Computed values

| Compound | Symmetry | Theory | Result |
|---|---|---|---|
| monoclinic Hf₃Zr₂TaN₆ | No. 12 | r2SCAN meta-GGA | interband ε2 (3 eV) 1.8; interband ε2 (5 eV) 2.5 |
| MgHf5 | P-62m | r2SCAN meta-GGA | interband ε2 (0.5 eV) 57; interband ε2 (0.75 eV) 48; interband ε2 (1 eV) 45; interband ε2 (1.25 eV) 37; interband ε2 (1.5 eV) 27; interband ε2 (2 eV) 20 |
| tetragonal CaAu₆Zn | No. 123 | r2SCAN meta-GGA | interband ε2 (0.5 eV) 56; interband ε2 (0.75 eV) 58; interband ε2 (1 eV) 52; interband ε2 (1.25 eV) 26; interband ε2 (1.5 eV) 24; interband ε2 (2 eV) 11 |
| tetragonal LaYAg₂Sb₄ | No. 99 | r2SCAN+rVV10 | interband ε2 (0.5 eV) 27; interband ε2 (0.75 eV) 17; interband ε2 (1 eV) 13; interband ε2 (1.25 eV) 12; interband ε2 (1.5 eV) 16; interband ε2 (2 eV) 14 |